Compound, Space group, Functional, Result, observed
Ga7Li2, C2/m, r2SCAN, ρ 4.91 g/cm³; decomposition energy (negative if stable) -25 meV atom⁻¹; atomisation energy per atom 2.79 eV atom⁻¹, -
BaTeS2, P-421m, PBE, ρ 4.96 g/cm³; decomposition energy (negative if stable) 24 meV atom⁻¹; atomisation energy per atom 3.68 eV atom⁻¹, -
hexagonal Li3Sb, P63/mmc, PBEsol, ρ 3.071 g/cm³; nearest-neighbor distance averaged over all atoms 2.681 angstrom; a-axis lattice constant 4.643 angstrom; unit-cell edge length c 8.258 angstrom; average distance from the Sb site to its 11 nearest neighbors 2.873 angstrom, "density = 2.98 g/cm³ (α, X-ray density), a = 4.71 Å (Na3As type, high-temperature phase)"
spinel Fe2CdO4, -, r2SCAN, ρ 5.79 g/cm³; decomposition energy (negative if stable) 46 meV atom⁻¹; atomisation energy per atom 4.63 eV atom⁻¹, "density = 5.76 g/cm³ (spinel, X-ray density)"
AlVHf, Cmcm, PBE, ρ 8.32 g/cm³; decomposition energy (negative if stable) -5 meV atom⁻¹; atomisation energy per atom 5.36 eV atom⁻¹; DOS at EF 0.95 per eV per atom, -
InLiO2, I41/amd, r2SCAN+rVV10, ρ 5.94 g/cm³; decomposition energy (negative if stable) -44 meV atom⁻¹; atomisation energy per atom 4.49 eV atom⁻¹, -
NaNO3, P-62c, r2SCAN, ρ 2.16 g/cm³; decomposition energy (negative if stable) 38 meV atom⁻¹; atomisation energy per atom 3.84 eV atom⁻¹, "NaNO3 (R-3c): density = 2.257 g/cm³ (trigonal), cohesive energy = 1795.4 kJ/mol (enthalpy of atomisation at 298.15 K)"
GaNiMnGe2, P4/nmm, r2SCAN, ρ 7.23 g/cm³; decomposition energy (negative if stable) 136 meV atom⁻¹; atomisation energy per atom 3.81 eV atom⁻¹; DOS at EF 0.36 per eV per atom, -
Zn3Sr4F14, P-62m, r2SCAN, ρ 4.79 g/cm³; decomposition energy (negative if stable) 6 meV atom⁻¹; atomisation energy per atom 4.67 eV atom⁻¹, -
Al2CaSi2O8, P-3c1, r2SCAN, ρ 2.77 g/cm³; decomposition energy (negative if stable) 0 meV atom⁻¹; atomisation energy per atom 6.43 eV atom⁻¹, "Al2CaSi2O8 (anorthite, P-1): density = 2.77 g/cm³ (293 K)"
Ba4Fe3CrO8, P4/mmm, r2SCAN, ρ 5.98 g/cm³; atomisation energy per atom 5.22 eV atom⁻¹; DOS at EF 0.038 per eV per atom, -
CdLi2SiO4, Pnma, r2SCAN, ρ 4.11 g/cm³; decomposition energy (negative if stable) -26 meV atom⁻¹; atomisation energy per atom 4.92 eV atom⁻¹, -
Pb2CdCa2Sr, P-3m1, r2SCAN, ρ 6.30 g/cm³; decomposition energy (negative if stable) 48 meV atom⁻¹; atomisation energy per atom 2.71 eV atom⁻¹; DOS at EF 0.46 per eV per atom, -
Ag2Ba3, Cmmm, r2SCAN, ρ 4.97 g/cm³; decomposition energy (negative if stable) 8 meV atom⁻¹; atomisation energy per atom 2.58 eV atom⁻¹; DOS at EF 0.87 per eV per atom, -
Li5GeN3, C2221, r2SCAN, ρ 3.03 g/cm³; atomisation energy per atom 3.50 eV atom⁻¹, "Li5GeN3 (cubic, Ia-3): density = 2.98 g/cm³ (X-ray)"
Bi2La5KSe6, C2, r2SCAN, ρ 6.48 g/cm³; atomisation energy per atom 4.79 eV atom⁻¹, -
Pt2MgSi, P63/mmc, r2SCAN, ρ 11.57 g/cm³; atomisation energy per atom 5.23 eV atom⁻¹; DOS at EF 0.32 per eV per atom, -
PHF2, Pnma, r2SCAN+D4, ρ 1.85 g/cm³; decomposition energy (negative if stable) 183 meV atom⁻¹, -
Zr4MoBeSi2, I4/mcm, r2SCAN, ρ 6.21 g/cm³; decomposition energy (negative if stable) 126 meV atom⁻¹; atomisation energy per atom 5.75 eV atom⁻¹; DOS at EF 0.63 per eV per atom, -
Nb8Li3Na5O24, R3, r2SCAN, ρ 4.53 g/cm³; decomposition energy (negative if stable) 16 meV atom⁻¹; atomisation energy per atom 5.99 eV atom⁻¹, -
ScHgBr3, P-3, r2SCAN+rVV10, ρ 5.33 g/cm³; decomposition energy (negative if stable) 43 meV atom⁻¹; atomisation energy per atom 3.40 eV atom⁻¹, -
Ru6GdAs4, P-6m2, r2SCAN, ρ 10.44 g/cm³; decomposition energy (negative if stable) 13 meV atom⁻¹; atomisation energy per atom 5.33 eV atom⁻¹; DOS at EF 0.43 per eV per atom, -
ZrBr, R-3m, rev-vdW-DF2, ρ 5.70 g/cm³; decomposition energy (negative if stable) -22 meV atom⁻¹; DOS at EF 0.18 per eV per atom, -
InTe, Fm-3m, PBE, ρ 6.47 g/cm³; decomposition energy (negative if stable) 51 meV atom⁻¹; atomisation energy per atom 2.66 eV atom⁻¹; DOS at EF 0.49 per eV per atom, "InTe (tetragonal, I4/mcm): density = 6.29 g/cm³"
VTi2O6, I41/amd, r2SCAN+U, ρ 3.97 g/cm³; decomposition energy (negative if stable) 33 meV atom⁻¹; DOS at EF 0.03 per eV per atom, -
Cs2FeO3, Cmcm, r2SCAN+U, ρ 5.29 g/cm³, -
TaIrBe, Pnma, PBE, ρ 15.66 g/cm³; decomposition energy (negative if stable) -70 meV atom⁻¹; atomisation energy per atom 6.97 eV atom⁻¹; DOS at EF 0.53 per eV per atom, -
GdH2Cl, R-3m, r2SCAN+rVV10, ρ 5.45 g/cm³; decomposition energy (negative if stable) -21 meV atom⁻¹; atomisation energy per atom 3.98 eV atom⁻¹, -
HgSe, P4/nmm, PBE, ρ 8.09 g/cm³; decomposition energy (negative if stable) 212 meV atom⁻¹; atomisation energy per atom 1.40 eV atom⁻¹; DOS at EF 0.03 per eV per atom, "HgSe (F-43m): density = 8.25 g/cm³ (300 K), cohesive energy = 80 kcal/mol"
SrGaSi, P-6m2, r2SCAN, ρ 4.30 g/cm³; atomisation energy per atom 3.65 eV atom⁻¹; DOS at EF 0.32 per eV per atom, -
Ru3B4, P63/mmc, r2SCAN, ρ 8.61 g/cm³; decomposition energy (negative if stable) -2 meV atom⁻¹; atomisation energy per atom 6.60 eV atom⁻¹; DOS at EF 0.23 per eV per atom, -
Fe2HfSn, Fm-3m, PBE, ρ 11.34 g/cm³; atomisation energy per atom 5.08 eV atom⁻¹; DOS at EF 0.06 per eV per atom, -